Task: estimate the mBEEF result for tetragonal BaLaMnO6Ru (I-4).
Answer: total magnetic moment per atom 0.6 μB per atom

Q: What does r2SCAN+U give for rhombohedral MgNiO3 (R3c)?
A: The total magnetic moment per atom is 0.0 μB per atom.

Task: estimate the DFT-r2SCAN result for monoclinic Ac2Cu2O5 (C2/m).
Answer: total magnetic moment per atom 0.0 μB per atom

Q: What does DFT (LDA) give for tetragonal Co2Pt2SnU (P-4m2) (2 + 2 superlattice) (remark: doubtful)?
A: The total magnetic moment per atom is 0.0 μB per atom.

Q: What does r2SCAN+rVV10 give for rhombohedral INbSe (R3m)?
A: The total magnetic moment per atom is 0.2 μB per atom.

Q: What does AM05+SOC give for trigonal Co4Ru3Sn2 (P-3m1) (remark: not the ground state)?
A: The total magnetic moment per atom is 0.3 μB per atom.

Q: What does DFT-r2SCAN give for orthorhombic Co2Sc2Ta (Immm)?
A: The total magnetic moment per atom is 0.0 μB per atom.

Q: What does r2SCAN+rVV10 give for triclinic P7Pt3 (P1)?
A: The total magnetic moment per atom is 0.0 μB per atom.

Q: What does DFT-r2SCAN give for monoclinic LiO7V6 (C2/m)?
A: The total magnetic moment per atom is 0.0 μB per atom.

Task: estimate the r2SCAN+rVV10 result for orthorhombic La3Te (Pnma).
Answer: total magnetic moment per atom 0.1 μB per atom

Q: What does r2SCAN+U give for triclinic B2MgMnO5 (P-1)?
A: The total magnetic moment per atom is 0.0 μB per atom.

Q: What does r2SCAN+rVV10 give for zeolite Li-A(BW) (LiAlSiO4·H2O)?
A: The total magnetic moment per atom is 0.0 μB per atom.